Calculations on tetragonal AlPS4 [P-42c, No. 112] (at a temperature of 600 K) with r2SCAN+rVV10 yield a median phonon MFP for thermal transport of 6.3 nm, a median speed of heat-carrying phonons of 3.9 km s⁻¹ and a thermal-conductivity-weighted median phonon lifetime of 1.4 ps. Calculations on monoclinic PdGeO4 [C2/m, No. 12] (at a temperature of 300 K) with r2SCAN+rVV10 yield a median phonon MFP for thermal transport of 100 nm, a median speed of heat-carrying phonons of 4.7 km s⁻¹ and a thermal-conductivity-weighted median phonon lifetime of 20 ps. With AMSET without the carriers' screening of phonons (r2SCAN's bands fitted to HSE06's, with spin-orbit coupling), we obtain for orthorhombic strontium tin phosphide Sr5Sn2P6 [Pbam, No. 55] a POP share of the total hole scattering rate at 600 K (pure crystal) of 93 %, a best-to-worst-axis S²σ ratio at 600 K from AMSET, at the hole concentration that maximises the best-axis S²σ of 10.5, a p-type PF_max (AMSET, best axis, 600 K) of 19.7 μW/(cm K²), an AMSET electrical conductivity at 600 K for a hole concentration of 10¹⁹ cm⁻³ of 21 S/cm and a μp from AMSET at 600 K and 10¹⁹ holes/cm³ of 13 cm²/Vs. Calculations on SrCu5In2 [Immm] with DFT-r2SCAN yield a Cu 3d PDOS per atom integrated over occupied states of 9.8, an occupied Cu 3d band centre relative to EF of -2.98 eV, an In 5s PDOS per atom integrated over occupied states of 1.5, an occupied In 5s band centre relative to EF of -5.42 eV, an In 5p PDOS per atom integrated over occupied states of 2.5 and an occupied In 5p band centre relative to EF of -2.57 eV. With DFT-HSE06, we obtain for trigonal strontium gallium titanium oxide Sr3GaTi2O9 [P-3m1, No. 164] a computed band gap in one spin channel of 4.55 eV. With DFT-PBEsol, we obtain for cubic barium lutetium palladium oxide Ba2LuPdO6 [Fm-3m, No. 225] a lowest optical phonon frequency at Γ (imaginary shown as negative) of 80.97 1/cm. With DFT-HSE06, we obtain for AgHgVO4 [C2] a computed min. direct gap of 3.23 eV, a computed band gap with SOC of 2.76 eV and a computed smallest same-k valence-to-conduction gap with SOC of 3.20 eV. With DFT-r2SCAN, we obtain for alpha-Mg2GeO4 a frequency of the highest phonon mode of 869 1/cm, a maximum longitudinal phonon frequency at the Gamma point of 869 1/cm, a phonon band centre of 408 1/cm, a Debye temperature from the mean phonon frequency of 782 K, a largest frequency gap in the phonon band structure of 82 1/cm and a zero-point energy (ZPE) of 75.8 meV per atom. With MEAM (force field), we obtain for Fe3Al [Fm-3m] (+3.6% biaxial strain in the (111) plane) a lowest optical phonon frequency at Γ (imaginary shown as negative) of 202.2 1/cm. With r2SCAN with HSE06 band edges, we obtain for the point defect Ti_i in monoclinic TiSi2O6 [C2/c, No. 15] (remark: further charges may be stable) a (+3/+4) level relative to the valence band maximum of 1.31 eV, a (+3/+4) level's depth below the conduction band minimum of 3.90 eV, a (+2/+3) level relative to the valence band maximum of 3.03 eV, a (+2/+3) level's depth below the conduction band minimum of 2.18 eV, a (+1/+2) level relative to the valence band maximum of 3.62 eV and a (+1/+2) level's depth below the conduction band minimum of 1.60 eV. Calculations on triclinic AuS3Br [P1, No. 1] with r2SCAN+rVV10 yield an energy above the convex hull of 86 meV per atom, a cohesive energy per atom of 2.90 eV atom⁻¹, a theoretical density of 4.80 g/cc and a formation energy per atom including spin-orbit coupling of 0.018 eV atom⁻¹. Calculations on tetragonal Pd-Cu-Zn compound PdCu2Zn5 [I4/mmm, No. 139] with DFT-r2SCAN yield a modulus of elasticity in shear of 35.0 GPa, a Young's modulus of elasticity of 96.5 GPa, a Poisson ratio of 0.38, a theoretical density of 8.84 g/cc, a hydrostatic bulk modulus of 133 GPa and a universal anisotropy index A^U of 12. Calculations on monoclinic LiN2HO6 [C2/c, No. 15] with DFT-HSE06 yield a computed electronic band gap of 5.20 eV. Calculations on TiNi5Pt6 [C2/m] with r2SCAN + SOC yield a theoretical (BH)_max of 30 kJ/m³ and a spin-only magnetisation of 0.39 T. Calculations on tetragonal Ti-W-Mn compound Ti3WMn2 [P4/mmm, No. 123] with DFT-r2SCAN yield a volume scaling exponent of the magnetic moment of 1.52 and a hydrostatic bulk modulus of 105 GPa. Calculations on K2SeS4 [P41212] with DFT-HSE06 yield a computed min. direct gap of 2.36 eV.